First-principles data

HSE06 run on MgZrZn6 (P4/mmm) (remark: doubtful: it includes the strain energy of another functional's geometry) finished: E_f = -0.1 eV per atom
PBEsol run on RbTlIn2Se2 (P-1) finished: E_f = -0.6 eV per atom
r2SCAN run on W2RhPt6 (C2/m) finished: E_f = -0.2 eV per atom
r²SCAN+U run on NiCrO3 (P-1) finished: E_f = -1.7 eV per atom